DFT results

Ca2Bi2O7 (Imma, orthorhombic); DFT-r2SCAN; C11 238 GPa; C12 85.3 GPa; C13 67.6 GPa; C22 202 GPa; C23 75.6 GPa; C33 201 GPa
RhRuNbO6 (P-31c, trigonal); DFT-r2SCAN; C11 366 GPa; C12 201 GPa; C13 203 GPa; C33 306 GPa; C44 153 GPa; C15 -34.5 GPa
MgCrO4·5H2O (P-1, triclinic); r2SCAN+rVV10; C11 61.2 GPa; C12 32.8 GPa; C13 24.7 GPa; C22 61.8 GPa; C23 23.9 GPa; C33 53.6 GPa
FeIr5 (P2/m); DFT-r2SCAN; C11 637 GPa; C12 199 GPa; C13 167 GPa; C22 641 GPa; C23 166 GPa; C33 639 GPa
GaCr2Te4 (Fd-3m, cubic); r2SCAN+rVV10; C11 72.8 GPa; C12 46.1 GPa; C44 29.7 GPa
Hf2ZrTiN4 (P2/m, monoclinic); DFT-r2SCAN; C46 40.4 GPa
Ba5Te4S (Immm, orthorhombic); r2SCAN+rVV10; C11 60.0 GPa; C12 9.9 GPa; C13 33.6 GPa; C22 81.2 GPa; C23 9.7 GPa; C33 60.3 GPa
MgMnF4 (P21/c, monoclinic); r2SCAN+U; C11 132 GPa; C12 84.4 GPa; C13 68.8 GPa; C22 129 GPa; C23 78.4 GPa; C33 164 GPa
SrCo2(PO4)2 (P-1); r2SCAN+U; C45 -3.8 GPa; C46 0.3 GPa; C56 -10.7 GPa
LaScPt2Sn2 (P-3m1); DFT-r2SCAN; C11 209 GPa; C12 124 GPa; C13 49.5 GPa; C33 138 GPa; C44 39.0 GPa; C14 12.5 GPa
PbC2O4 (P-1, triclinic); r2SCAN+rVV10; C45 -0.7 GPa; C46 -4.4 GPa; C56 -7.8 GPa
Ti16C5N3 (Cm); DFT-r2SCAN; C44 63.9 GPa; C55 64.3 GPa; C66 92.3 GPa; C15 -9.3 GPa; C25 1.1 GPa; C35 -0.4 GPa
LaMg3Bi3 (R-3); r2SCAN+rVV10; C11 68.2 GPa; C12 23.5 GPa; C13 21.4 GPa; C33 63.9 GPa; C44 27.7 GPa; C14 1.3 GPa
CuAu-ordered GaAlAs2; DFT-r2SCAN; C11 144 GPa; C12 25.6 GPa; C13 52.9 GPa; C33 117 GPa; C44 58.8 GPa; C66 32.1 GPa
NiInGa2 (Cmcm, orthorhombic); DFT-r2SCAN; C44 48.2 GPa; C55 75.2 GPa; C66 33.6 GPa
SmAuAl (Pnma, orthorhombic); DFT-r2SCAN; C11 158 GPa; C12 52.8 GPa; C13 67.0 GPa; C22 165 GPa; C23 78.8 GPa; C33 136 GPa
BaS3 (Aea2, orthorhombic); r2SCAN+rVV10; C11 46.6 GPa; C12 29.7 GPa; C13 15.7 GPa; C22 57.8 GPa; C23 26.8 GPa; C33 46.1 GPa
LaPd2Bi (Pmmn, orthorhombic); DFT-r2SCAN; C11 118 GPa; C12 52.4 GPa; C13 61.2 GPa; C22 92.4 GPa; C23 53.7 GPa; C33 89.0 GPa
Sb2SeS2 (C2/m, monoclinic); r2SCAN+rVV10; C44 15.3 GPa; C55 5.8 GPa; C66 17.4 GPa; C15 -0.7 GPa; C25 6.7 GPa; C35 4.9 GPa
SrRhAl4 (Pmma, orthorhombic); DFT-r2SCAN; C44 63.4 GPa; C55 33.5 GPa; C66 76.0 GPa
Fe6Al5 (C2/m); DFT-r2SCAN; C11 260 GPa; C12 97.3 GPa; C13 80.1 GPa; C22 209 GPa; C23 96.0 GPa; C33 232 GPa
CuZnF4 (C2/c, monoclinic); DFT-r2SCAN; C44 30.3 GPa; C55 44.9 GPa; C66 18.0 GPa; C15 -1.4 GPa; C25 -5.4 GPa; C35 3.0 GPa
Ag2Al3 (Immm, orthorhombic); DFT-r2SCAN; C44 14.6 GPa; C55 48.7 GPa; C66 37.1 GPa
ZrNbB4 (Immm, orthorhombic); DFT-r2SCAN; C44 248 GPa; C55 245 GPa; C66 249 GPa